* Ge2Te3 [P-31m]: Boltzmann equation in r²SCAN+rVV10 (remark: without scattering by electrons) ratio of maximum to minimum directional lattice thermal conductivity at 300 K from the Boltzmann transport equation with the r2SCAN functional 2.51, lowest directional κL at 300 K (r2SCAN+vdW) 0.95 W/(m K)
* Cd2In6Sn2AsP9 [P1]: Boltzmann equation in r²SCAN+rVV10 ratio of maximum to minimum directional lattice thermal conductivity at 300 K from the Boltzmann transport equation with the r2SCAN functional 1.10, worst-direction phonon thermal conductivity kph at 300 K (Boltzmann transport, r2SCAN) 19.03 W/(m K), mean relative spectral width of the phonon modes at 300 K from Boltzmann transport theory at the r²SCAN level 0.52 %, average κ_lat (r2SCAN+vdW, 300 K) 19.9 W/(m K)